Computed values

- Cu3AsS4 (No. 121): DFT-r2SCAN volume of the unit cell 289.9 Å³, number of formula units Z 2, volume per atom 18.12 Å³
- In2AlAs3 (I-4m2): PET-OMAD-S (machine-learned potential) unit-cell volume (Z = 2) 315.9 Å³, volume per atom 26.32 Å³
- Y2TaNbO8 (C2): MACE-MPA-0 (machine-learned potential) volume of the conventional unit cell 306.1 Å³, number of atoms in the cell 24
- scandium aluminum bismuth antimonide Sc2Al2BiSb (No. 107): r²SCAN+rVV10 cell volume (Z = 2) 265.8 Å³, volume per atom 22.15 Å³
- tetragonal WO3 (P4/ncc): r²SCAN+rVV10 conventional cell volume (Z = 4) 212.5 Å³, volume per atom 13.28 Å³
- LiZn4AlSi6S6 (Cmc21): r²SCAN+rVV10 volume of the unit cell (Z = 4) 1418 Å³
- cesium cadmium palladium bromide Cs2CdPdBr6 (No. 225): DFT-r2SCAN conventional cell volume (40 atoms) 1284 Å³
- Ag-Pd-In-Bi compound AgPdIn2Bi2 (No. 22): mBEEF cell volume 555.9 Å³, number of atoms in the cell 24
- CsAs4O6Cl (No. 191): r²SCAN+rVV10 volume of the unit cell 225.4 Å³, number of formula units Z 1
- nickel oxide NiO (No. 166): DFT-PBEsol unit cell volume (hexagonal axes) 52.46 Å³, number of formula units Z 3, volume per atom 8.743 Å³
- Mg-Zr-Sn compound MgZr2Sn (No. 139): DFT-PBEsol volume of the unit cell 168.3 Å³, number of atoms in the cell 8
- ScSnIO6 (P312): DFT-r2SCAN cell volume V 127.8 Å³, number of formula units Z 1
- NdRhIn2 (Cmcm): DFT-r2SCAN unit cell volume 361.1 Å³, number of atoms in the cell 16, volume per atom 22.57 Å³
- niobium aluminum carbide Nb3AlC2 (No. 194): DFT-HSE06 cell volume (12 atoms) 158.7 Å³
- γ-Ca2SiO4 (Pnma): DFT-r2SCAN volume of the conventional unit cell (Z = 4) 383.9 Å³
- Lu-Zr-Ga compound LuZr4Ga3 (No. 63): DFT-r2SCAN cell volume V (Z = 4) 673.0 Å³
- Ac-Mg-Pd compound AcMg2Pd2 (No. 164): DFT-r2SCAN cell volume 123.1 Å³, number of formula units Z 1
- zinc-blende GeC (F-43m): HSEsol volume of the conventional unit cell 93.28 Å³, number of formula units Z 4
- TaNb5CN2 (No. 8): DFT-r2SCAN cell volume V 245.1 Å³, number of atoms in the cell 18
- Ca-Pt-In compound Ca2PtIn (No. 123): PET-MAD-S 1.6 (machine-learned potential) volume of the conventional unit cell (Z = 1) 97.16 Å³
- PdSBr (No. 12): vdW-DF-cx unit-cell volume (Z = 4) 261.3 Å³, volume per atom 21.78 Å³
- beta-BeO: DFT-PBEsol unit-cell volume 57.19 Å³, number of formula units Z 4, volume per atom 7.148 Å³
- W-Mo compound WMo4 (No. 12): EAM (force field) volume of the unit cell 157.3 Å³, number of atoms in the cell 10, volume per atom 15.73 Å³
- LaOS (No. 139): DFT-r2SCAN cell volume V (12 atoms) 247.4 Å³, volume per atom 20.62 Å³